Ag2In4Ni2Bi3Sb (C2, #5) / PBEsol+DMFT / electronic heat capacity coefficient γ 14.17 mJ/(mol K²)
VNi5 (Cmmm) / PBEsol+DMFT / electronic heat capacity coefficient γ 19.086 mJ/(mol K²)
LaRu2Si2B (P4/mmm, #123) / PBEsol+DMFT / electronic heat capacity coefficient γ 5.358 mJ/(mol K²)
CrFeIr2 (Pmmm), +3% biaxial strain in the (001) plane / PBEsol+DMFT / electronic heat capacity coefficient γ 45.96 mJ/(mol K²)
Mg2Ni4AsP3 (Amm2, #38) / PBEsol+DMFT / electronic heat capacity coefficient γ 10.22 mJ/(mol K²)
Ni2Co7 (Immm, #71) / PBEsol+DMFT / electronic heat capacity coefficient γ 123.66 mJ/(mol K²)
LuNi2Si2 (I4/mmm, #139) / PBEsol+DMFT / electronic heat capacity coefficient γ 8.095 mJ/(mol K²)
Mg4RhNi (I422, #97) / PBEsol+DMFT / electronic heat capacity coefficient γ 6.966 mJ/(mol K²)
MnW3Fe2B4 (Amm2, #38) / PBEsol+DMFT / electronic heat capacity coefficient γ 94.28 mJ/(mol K²)
ZrRhNiCu (Pmmm, #47), +1.5% uniaxial strain along [001] / PBEsol+DMFT / electronic heat capacity coefficient γ 1.900 mJ/(mol K²)
PtNi2Cu3 (Cm), (010) surface, 5.2 Å film / PBEsol+DMFT / electronic heat capacity coefficient γ 57.462 mJ/(mol K²)
HfFeP(100) (Pnma, #62), 9.3 Å film / PBEsol+DMFT / electronic heat capacity coefficient γ 6.606 mJ/(mol K²)
Ba2CuO3 (Immm, #71) / PBEsol+DMFT / electronic heat capacity coefficient γ 1.974 mJ/(mol K²)
LaNi2Pb (Pmma, #51) / PBEsol+DMFT / electronic heat capacity coefficient γ 8.420 mJ/(mol K²)
Nb2V2CN3 (P3m1) / PBEsol+DMFT / electronic heat capacity coefficient γ 12.152 mJ/(mol K²)
CoPt2Cu, slab model of the (110) surface, about 8 Å thick, with Al for the outermost Co / PBEsol+DMFT / electronic heat capacity coefficient γ 43.28 mJ/(mol K²)
Ti3PbO (Cmcm, #63), on the lattice of Zr3PbO / PBEsol+DMFT / electronic heat capacity coefficient γ 24.445 mJ/(mol K²)
V2Al3, slab model of the (100) surface, about 9 Å thick ({310} on the underlying cubic axes) / PBEsol+DMFT / electronic heat capacity coefficient γ 13.725 mJ/(mol K²)
Co5Ni2 (C2/m) / PBEsol+DMFT / electronic heat capacity coefficient γ 129.22 mJ/(mol K²)
LaScTiIr2 (I-4m2, #119) / PBEsol+DMFT / electronic heat capacity coefficient γ 9.275 mJ/(mol K²)
Hf3NbCN3 (Amm2, #38) / PBEsol+DMFT / electronic heat capacity coefficient γ 6.024 mJ/(mol K²)
FeO2 (P42nm) / PBEsol+DMFT / electronic heat capacity coefficient γ 61.26 mJ/(mol K²)
YRh3Si2 (P6/mmm, #191) / PBEsol+DMFT / electronic heat capacity coefficient γ 3.186 mJ/(mol K²)
Hf2VS2Se4 (P3m1), on the lattice of Hf2ZrS2Se4 / PBEsol+DMFT / electronic heat capacity coefficient γ 89.109 mJ/(mol K²)